Compound, Space group, Method, Remark, Result
V2Al, Cmcm, DFT (PBEsol), -, unit-cell volume (Z = 4) 163.3 Å³
Ag₂NiO₂, No. 166, HSE06 hybrid DFT, doubtful: it relaxed to a cell whose proportions differ from the given one's by over 8%, unit cell volume (hexagonal axes) 180.0 Å³; number of atoms in the cell 15
Ba₂ZrSnO₆, No. 225, AM05, -, unit cell volume 573.3 Å³; number of formula units Z 4
TaVIr₆Al₄, No. 139, rMS-RPBEl, -, conventional cell volume (Z = 2) 333.1 Å³
WAg, Pmma, SevenNet-l3i5 (machine-learned potential), -, cell volume V 66.23 Å³; number of atoms in the cell 4
Hf₄SnSe₉Te, No. 8, r2SCAN+D3(BJ), -, unit cell volume 786.8 Å³; number of atoms in the cell 30
MgOs2O6, C2/m, r2SCAN meta-GGA, -, volume of the unit cell 191.0 Å³; number of atoms in the cell 18
CaPAs, No. 11, r2SCAN meta-GGA, -, unit-cell volume (Z = 2) 131.5 Å³; volume per atom 21.92 Å³
ScRh₂Si₂, No. 139, DFT-LDA, -, unit cell volume 149.3 Å³; number of atoms in the cell 10; volume per atom 14.93 Å³
Au₂BiSn, No. 187, DFT (PBE), -, conventional cell volume (Z = 1) 101.9 Å³
K₆AgSn₂, No. 166, r2SCAN meta-GGA, -, "conventional cell volume (hexagonal axes, Z = 3) 1098 Å³"
NaIrS₂, No. 194, PET-OMAD-S (machine-learned potential), -, cell volume (Z = 2) 141.6 Å³
Ta₈Zr₃Nb, No. 12, PET-OMAD-S (machine-learned potential), -, volume of the unit cell 445.8 Å³; number of formula units Z 2
ZrSe, P4/nmm, r2SCAN meta-GGA, -, unit-cell volume (Z = 2) 83.52 Å³; volume per atom 20.88 Å³
LiNCO, R-3, rev-vdW-DF2, -, unit cell volume (hexagonal axes) 940.2 Å³; number of atoms in the cell 72
TiPdIn, P63/mmc, HSE12, -, unit cell volume (6 atoms) 102.6 Å³
CuGaW₂O₈, No. 3, DFT (PBE), -, unit cell volume 133.1 Å³; number of atoms in the cell 12
Bi₃SbSeTe₅, No. 6, r2SCAN+D3(BJ), -, unit cell volume (Z = 1) 334.7 Å³; volume per atom 33.47 Å³
Pb₃ZrSn₂O₉, No. 25, r2SCAN meta-GGA, -, cell volume V 210.4 Å³; number of formula units Z 1
Y₂PdSn, No. 38, vdW-DF, -, unit cell volume (Z = 2) 210.1 Å³; volume per atom 26.27 Å³
Eu₂AgCuP₂, No. 187, MACE-MPA-0 (machine-learned potential), -, cell volume 126.8 Å³; number of atoms in the cell 6
Ga₈Se₅S₃, No. 8, PBE+D3(BJ), -, unit cell volume 751.9 Å³; number of formula units Z 2
SrCaO2, R-3m, r2SCAN meta-GGA, -, unit cell volume (hexagonal axes) 185.0 Å³; number of formula units Z 3
NiAs-type CuSn, -, DFT (PBE), -, volume of the conventional unit cell (4 atoms) 77.49 Å³; volume per atom 19.37 Å³